DFT results

Calculations on SnInAu₈Pd₂ (P-1) with SevenNet-l3i5 (machine-learned potential) yield a unit-cell volume (Z = 1) of 219.8 Å³.

Calculations on HfCrN2 (P-6m2) with GGA-PBEsol yield a unit-cell volume of 39.91 Å³ and a number of atoms in the cell of 4.